Simulation summary

ordered PbS0.8Te0.2 in R-3m | PBE0 | unit-cell volume (hexagonal axes): 841.6 Å³ | number of atoms in the cell: 30
Ta2P3 in P-6m2 | rev-vdW-DF2 | unit cell volume: 84.02 Å³ | number of formula units Z: 1
TiTaWAl in F-43m | SOGGA | unit-cell volume: 256.1 Å³ | number of atoms in the cell: 16
ordered Sc0.5In0.25Ga0.25N in P2/m | PET-OMAD-S+D3(BJ) (machine-learned potential) | volume of the conventional unit cell: 86.81 Å³ | number of atoms in the cell: 8
V7Ru in I4/mmm | MACE-MPA-0 (machine-learned potential) | unit cell volume: 215.3 Å³ | number of formula units Z: 2
Ga2Se2Te in I41md | HSE06 hybrid DFT | volume of the unit cell: 590.6 Å³ | number of formula units Z: 4
Al5P4Sb in Imm2 | DFT (PBEsol) | cell volume V: 439.4 Å³ | number of formula units Z: 2
Ni4Al in I4/m | r2SCAN meta-GGA | cell volume V (10 atoms): 109.2 Å³
Lu2AlAs3 in P-6m2 | PET-MAD-S 1.6 (machine-learned potential) | cell volume V: 130.9 Å³ | number of atoms in the cell: 6
Mn2Fe3Ni5 in P2/m | DFT (PBE) | cell volume V (Z = 1): 117.1 Å³
BaSiTe3 in C2/m | PET-OMat-S (machine-learned potential) | unit cell volume: 754.6 Å³ | number of formula units Z: 4 | volume per atom: 37.73 Å³
NaLuO2 in P63/mmc | MACE-MPA-0 (machine-learned potential) | unit cell volume (Z = 2): 108.7 Å³ | volume per atom: 13.58 Å³
Hf2PdC in Cmcm | DFT (PBEsol) | cell volume: 242.2 Å³ | number of atoms in the cell: 16
KNaNiF4 in Fmm2 | r2SCAN meta-GGA | unit cell volume: 385.3 Å³ | number of atoms in the cell: 28
Tl3Al3Se5Te in Cm | r2SCAN+D3(BJ) | cell volume: 691.6 Å³ | number of atoms in the cell: 24
Rb2MgH2F2 in I4/mmm | r2SCAN meta-GGA | volume of the unit cell: 230.4 Å³ | number of atoms in the cell: 14 | volume per atom: 16.46 Å³